r²SCAN with spin–orbit coupling run on In2Mg3F8 in C2/m, #12, p-type carriers finished: maximum PF/τ at 300 K = 7.8 ×10¹⁰ W/(m K² s), maximum PF/τ at 600 K = 17 ×10¹⁰ W/(m K² s), maximum PF/τ at 900 K = 24 ×10¹⁰ W/(m K² s)
HSE06 with spin–orbit coupling run on HfCu4S4 in I-42m, #121, p-type carriers finished: maximum PF/τ at 300 K = 32 ×10¹⁰ W/(m K² s), maximum PF/τ at 600 K = 54 ×10¹⁰ W/(m K² s), maximum PF/τ at 900 K = 62 ×10¹⁰ W/(m K² s)
r²SCAN with spin–orbit coupling run on Sr3(BO3)P in P63/mmc, holes finished: maximum PF/τ at 300 K = 30 ×10¹⁰ W/(m K² s), maximum PF/τ at 600 K = 44 ×10¹⁰ W/(m K² s)
r²SCAN with spin–orbit coupling run on Sc2S3 in C2/c, holes finished: maximum PF/τ at 300 K = 10 ×10¹⁰ W/(m K² s), maximum PF/τ at 600 K = 30 ×10¹⁰ W/(m K² s), maximum PF/τ at 900 K = 46 ×10¹⁰ W/(m K² s)
HSE06 with spin–orbit coupling run on MgRb3H5 in I4/mcm, #140, p-type carriers finished: maximum PF/τ at 300 K = 4.2 ×10¹⁰ W/(m K² s), maximum PF/τ at 600 K = 10 ×10¹⁰ W/(m K² s), maximum PF/τ at 900 K = 14 ×10¹⁰ W/(m K² s)
HSE06 with spin–orbit coupling run on Zn2SnSiAs4 in I-42m, holes finished: maximum PF/τ at 300 K with a Seebeck coefficient of at least 100 μV/K in magnitude = 6.9 ×10¹⁰ W/(m K² s), maximum PF/τ at 600 K with a Seebeck coefficient of at least 100 μV/K in magnitude = 29 ×10¹⁰ W/(m K² s)
HSE06 with spin–orbit coupling run on MgZn3Se4 in I-42m, holes finished: maximum PF/τ at 600 K with a Seebeck coefficient of at least 100 μV/K in magnitude = 25 ×10¹⁰ W/(m K² s)
r²SCAN with spin–orbit coupling run on ordered ZnSe0.2S0.8 in I-4m2, #119, CB electrons finished: maximum PF/τ at 300 K = 1.7 ×10¹⁰ W/(m K² s), maximum PF/τ at 600 K = 4.7 ×10¹⁰ W/(m K² s), maximum PF/τ at 900 K = 8.4 ×10¹⁰ W/(m K² s)
r²SCAN with spin–orbit coupling run on Zn2Ag2Ba3P4 in P-3m1, #164, CB electrons (remark: The undoped crystal's own electrons and holes change the coefficient by 10 μV/K or more up to 10²⁰ per cm³ at 300 K, up to 10²⁰ at 600 K and up to 10²⁰ at 900 K, and the second set's often at heavier doping and lower temperature too. Those values, of which some even have their sign reversed, hang on the overlap, and on giving electrons and holes the same relaxation time. r2SCAN can close a real gap) finished: maximum PF/τ at 900 K = 41 ×10¹⁰ W/(m K² s)
r²SCAN with spin–orbit coupling run on Li2CaTa2O7 in Cmcm, holes (remark: The holes are so heavy that they may hop rather than move in bands, which the calculation assumes) finished: maximum PF/τ at 300 K = 15 ×10¹⁰ W/(m K² s), maximum PF/τ at 600 K = 24 ×10¹⁰ W/(m K² s), maximum PF/τ at 900 K = 27 ×10¹⁰ W/(m K² s)
HSE06 with spin–orbit coupling run on Bi6SeO12 in R-3, #148, p-type carriers finished: maximum PF/τ at 300 K = 16 ×10¹⁰ W/(m K² s), maximum PF/τ at 600 K = 31 ×10¹⁰ W/(m K² s), maximum PF/τ at 900 K = 37 ×10¹⁰ W/(m K² s)
r²SCAN with spin–orbit coupling run on TaMg2LaN4 in Pmn2_1, #31, CB electrons finished: maximum PF/τ at 300 K = 3.2 ×10¹⁰ W/(m K² s), maximum PF/τ at 600 K = 8.5 ×10¹⁰ W/(m K² s), maximum PF/τ at 900 K = 17 ×10¹⁰ W/(m K² s)
r²SCAN with spin–orbit coupling run on BaSiTe3 in P-1, #2, CB electrons (remark: The undoped crystal's own electrons and holes change the coefficient by 10 μV/K or more up to 10¹⁸ per cm³ at 900 K, and the second set's often at heavier doping and lower temperature too. Those values hang on the gap, and on giving electrons and holes the same relaxation time. r2SCAN usually makes a gap too narrow. HSE06 gives these bands a gap of 1.43 eV) finished: maximum PF/τ at 300 K = 14 ×10¹⁰ W/(m K² s), maximum PF/τ at 600 K = 28 ×10¹⁰ W/(m K² s), maximum PF/τ at 900 K = 38 ×10¹⁰ W/(m K² s)
DFT-HSE06 run on NdTlSe2 in R-3m, #166, CB electrons finished: maximum PF/τ at 300 K = 22 ×10¹⁰ W/(m K² s), maximum PF/τ at 600 K = 52 ×10¹⁰ W/(m K² s), maximum PF/τ at 900 K = 80 ×10¹⁰ W/(m K² s)
HSE06 with spin–orbit coupling run on SrBa5S6 in C2/m, #12, p-type carriers finished: maximum PF/τ at 300 K = 27 ×10¹⁰ W/(m K² s), maximum PF/τ at 600 K = 54 ×10¹⁰ W/(m K² s), maximum PF/τ at 900 K = 68 ×10¹⁰ W/(m K² s)
r²SCAN with spin–orbit coupling run on Ca6GeO8 in Fm-3m, #225, p-type carriers finished: maximum PF/τ at 300 K = 37 ×10¹⁰ W/(m K² s), maximum PF/τ at 600 K = 55 ×10¹⁰ W/(m K² s), maximum PF/τ at 900 K = 55 ×10¹⁰ W/(m K² s)
r²SCAN with spin–orbit coupling run on GeO in Pmn21, holes finished: maximum PF/τ at 300 K = 7.2 ×10¹⁰ W/(m K² s), maximum PF/τ at 600 K = 21 ×10¹⁰ W/(m K² s), maximum PF/τ at 900 K = 38 ×10¹⁰ W/(m K² s)
r²SCAN with spin–orbit coupling run on La2N2S in C2/c, #15, CB electrons (remark: The undoped crystal's own electrons and holes change the coefficient by 10 μV/K or more up to 10¹⁹ per cm³ at 900 K, and the second set's often at heavier doping and lower temperature too. Those values hang on the gap, and on giving electrons and holes the same relaxation time. r2SCAN usually makes a gap too narrow. HSE06 gives these bands a gap of 1.26 eV) finished: maximum PF/τ at 300 K = 28 ×10¹⁰ W/(m K² s), maximum PF/τ at 600 K = 57 ×10¹⁰ W/(m K² s), maximum PF/τ at 900 K = 71 ×10¹⁰ W/(m K² s)
r²SCAN with spin–orbit coupling run on CuGa(SO4)2 in C2/m, holes (remark: The holes are so heavy that they may hop rather than move in bands, which the calculation assumes) finished: maximum PF/τ at 300 K = 7.4 ×10¹⁰ W/(m K² s), maximum PF/τ at 600 K = 5.7 ×10¹⁰ W/(m K² s), maximum PF/τ at 900 K = 4.2 ×10¹⁰ W/(m K² s)
HSE06 with spin–orbit coupling run on cubic La2O3 in Ia-3, holes finished: maximum PF/τ at 300 K = 3.8 ×10¹⁰ W/(m K² s), maximum PF/τ at 600 K = 5.8 ×10¹⁰ W/(m K² s)
HSE06 with spin–orbit coupling run on NbYCa2O6 in P2_1/c, #14, p-type carriers finished: maximum PF/τ at 300 K = 19 ×10¹⁰ W/(m K² s)
r²SCAN with spin–orbit coupling run on Bi2MgBa2 in Ibam, #72, p-type carriers (remark: The undoped crystal's own electrons and holes change the coefficient by 10 μV/K or more up to 10¹⁸ per cm³ at 600 K and up to 10¹⁹ at 900 K, and the second set's often at heavier doping and lower temperature too. Those values hang on the gap, and on giving electrons and holes the same relaxation time. r2SCAN usually makes a gap too narrow. HSE06 gives these bands a gap of 0.51 eV) finished: maximum PF/τ at 300 K = 5.8 ×10¹⁰ W/(m K² s), maximum PF/τ at 600 K = 17 ×10¹⁰ W/(m K² s), maximum PF/τ at 900 K = 27 ×10¹⁰ W/(m K² s)
HSE06 with spin–orbit coupling run on GaCuI4 in I-4, #82, CB electrons finished: maximum PF/τ at 300 K with a Seebeck coefficient of at least 100 μV/K in magnitude = 10 ×10¹⁰ W/(m K² s)
HSE06 with spin–orbit coupling run on Pt2BaP3 in P2_1/c, #14, p-type carriers finished: maximum PF/τ at 300 K = 11 ×10¹⁰ W/(m K² s), maximum PF/τ at 600 K = 26 ×10¹⁰ W/(m K² s), maximum PF/τ at 900 K = 34 ×10¹⁰ W/(m K² s)
HSE06 with spin–orbit coupling run on HgAg2GeTeS3 in Cm, #8, CB electrons finished: maximum PF/τ at 300 K = 1.5 ×10¹⁰ W/(m K² s), maximum PF/τ at 600 K = 4.2 ×10¹⁰ W/(m K² s), maximum PF/τ at 900 K = 12 ×10¹⁰ W/(m K² s)
r²SCAN with spin–orbit coupling run on Si5O25P6 in R-3, #148, CB electrons finished: maximum PF/τ at 300 K = 3.1 ×10¹⁰ W/(m K² s), maximum PF/τ at 600 K = 8.5 ×10¹⁰ W/(m K² s), maximum PF/τ at 900 K = 15 ×10¹⁰ W/(m K² s)
r²SCAN with spin–orbit coupling run on AlB2-type ZrB2 in P6/mmm, #191, CB electrons (remark: The undoped crystal's own electrons and holes change the coefficient by 10 μV/K or more up to 10²¹ per cm³ at 300 K, up to 10²¹ at 600 K and up to 10²¹ at 900 K, and the second set's often at heavier doping and lower temperature too. Those values hang on the overlap, and on giving electrons and holes the same relaxation time. r2SCAN can close a real gap. HSE06 gives these bands no gap) finished: maximum PF/τ at 300 K = 5.2 ×10¹⁰ W/(m K² s), maximum PF/τ at 600 K = 21 ×10¹⁰ W/(m K² s), maximum PF/τ at 900 K = 44 ×10¹⁰ W/(m K² s)
HSE06 with spin–orbit coupling run on InAgBaSe3 in P2_1/m, #11, CB electrons finished: maximum PF/τ at 300 K with a Seebeck coefficient of at least 100 μV/K in magnitude = 1.8 ×10¹⁰ W/(m K² s), maximum PF/τ at 600 K with a Seebeck coefficient of at least 100 μV/K in magnitude = 5.4 ×10¹⁰ W/(m K² s), maximum PF/τ at 900 K with a Seebeck coefficient of at least 100 μV/K in magnitude = 22 ×10¹⁰ W/(m K² s)
HSE06 with spin–orbit coupling run on K2NiF4-type Rb2MgF4 in I4/mmm, holes (remark: The holes are so heavy that they may hop rather than move in bands, which the calculation assumes) finished: maximum PF/τ at 300 K = 17 ×10¹⁰ W/(m K² s), maximum PF/τ at 600 K = 21 ×10¹⁰ W/(m K² s), maximum PF/τ at 900 K = 25 ×10¹⁰ W/(m K² s)
HSE06 with spin–orbit coupling run on orthorhombic perovskite ZrCaO3, p-type carriers finished: maximum PF/τ at 300 K = 14 ×10¹⁰ W/(m K² s), maximum PF/τ at 600 K = 29 ×10¹⁰ W/(m K² s), maximum PF/τ at 900 K = 34 ×10¹⁰ W/(m K² s)
HSE06 with spin–orbit coupling run on SrY2S4 in Cmcm, holes finished: maximum PF/τ at 600 K = 15 ×10¹⁰ W/(m K² s)
HSE06 with spin–orbit coupling run on Ag2BeSnS4 in I-4, holes finished: maximum PF/τ at 300 K = 29 ×10¹⁰ W/(m K² s), maximum PF/τ at 600 K = 50 ×10¹⁰ W/(m K² s), maximum PF/τ at 900 K = 57 ×10¹⁰ W/(m K² s)